Calculated properties

SrSn(PO4)2 (space group C2/c), Cl incorporated on the O sublattice (Cl_O), Wyckoff position 8f (0.05, 0.28, 0.1), at the chemical potential limit most favorable to the defect by r²SCAN with HSE06 band edges -> formation energy with the Fermi level at midgap 0.94 eV
Cd2Pd6B (space group Fm-3m) by PET-MAD-S 1.6 (machine-learned potential) -> formation enthalpy -0.47 eV/atom
Mg3BN3 (space group P4/mmm) by GGA-PBEsol -> wavenumber of the lowest-lying optical phonon at the Brillouin zone centre (negative if imaginary) 145.3 cm-1, average lattice thermal conductivity at room temperature 15.90 W/m·K, lattice contribution to the thermal conductivity normal to the c axis at room temperature 17.91 W/m·K, average lattice thermal conductivity of the isotopically pure crystal at room temperature 16.37 W/m·K
ScGeSe3 (space group Cmc21), holes by r²SCAN with spin–orbit coupling (remark: The undoped crystal's own electrons and holes change the coefficient by 10 μV/K or more up to 10²¹ per cm³ at 300 K, up to 10²¹ at 600 K and up to 10²¹ at 900 K, and the second set's often at heavier doping and lower temperature too. Those values, of which some even have their sign reversed, hang on the overlap, and on giving electrons and holes the same relaxation time. r2SCAN can close a real gap. HSE06 gives these bands no gap) -> Seebeck coefficient S at T = 900 K and doping concentration 1e+18 cm⁻³ -1 μV/K, Seebeck coefficient S at T = 900 K and doping concentration 1e+19 cm⁻³ -1 μV/K, Seebeck coefficient S at T = 900 K and doping concentration 1e+20 cm⁻³ -1 μV/K, Seebeck coefficient S at T = 900 K and doping concentration 1e+21 cm⁻³ -4 μV/K
CaLaMnNbO6 (space group Pc) by r²SCAN+U -> cell volume per atom 13.8 Å³/atom
AlIn3N4 (space group Pm-3m) by LDA -> wavenumber of the lowest-lying optical phonon at the Brillouin zone centre (negative if imaginary) -228.4 cm-1
La4RuSn3 (space group Pmm2) by r²SCAN -> principal EFG component Vzz at the Ru site -15.0 ×10²¹ V/m², EFG asymmetry parameter η at the Ru site 0.64, modulus of the ruthenium nuclear quadrupole coupling e²Qq/h 167 MHz, highest Ru NQR frequency 46.9 MHz
CuInTe2 (space group I-42d), gap: own, wavelength: 248, period: 100, width: 30, height: 150 by Meep, on r²SCAN+rVV10 -> WGP ER (λ = 248 nm) 32.4 dB, 248 nm transmittance as a wire-grid polarizer 45 %